First-principles data

DFT-PBEsol predicts that Zn2Si2P3Sb (space group C2) has a unit cell volume (16 atoms) of 328.3 Å³ and a volume per atom of 20.52 Å³.
DFT-PBEsol predicts that YLu5O9 (space group P3m1) has a volume of the unit cell (Z = 1) of 189.4 Å³ and a volume per atom of 12.62 Å³.
DFT-HSE06 predicts that BiAu (space group P6_3/mmc) has a conventional cell volume of 102.2 Å³, a number of formula units Z of 2 and a volume per atom of 25.55 Å³.
DFT (LDA) predicts that TiSiS2 (space group Pmm2) has a volume of the unit cell (Z = 1) of 64.67 Å³ and a volume per atom of 16.17 Å³.
Stillinger-Weber (force field) gives ZnSe (space group P63mc) a unit cell volume of 455.4 Å³ and a number of atoms in the cell of 20.
SevenNet-0 (machine-learned potential) predicts that TaAlSe4 (space group I4_1md) has a unit-cell volume (24 atoms) of 573.4 Å³ and a volume per atom of 23.89 Å³.
r2SCAN+rVV10 gives CaCl2-type calcium dibromide a volume of the conventional unit cell (Z = 2) of 192.7 Å³.
rev-vdW-DF2 gives Nb2TaTe5 (space group C2/m) a unit cell volume of 817.3 Å³ and a number of atoms in the cell of 32.
EAM (force field) predicts that AlNi2Ta (space group Fm-3m) has a unit cell volume (16 atoms) of 219.1 Å³.
DFT-PBEsol gives InAg2 (space group P6_3/mmc) a unit-cell volume of 110.6 Å³, a number of formula units Z of 2 and a volume per atom of 18.43 Å³.
DFT-r2SCAN predicts that Ga3Mn5 (space group P4/mmm) has a unit cell volume (Z = 1) of 112.2 Å³.
MACE-MPA-0 (machine-learned potential) predicts that Ni2CoIrSc4 (space group R-3m) has a volume of the conventional unit cell (hexagonal axes, Z = 3) of 384.9 Å³.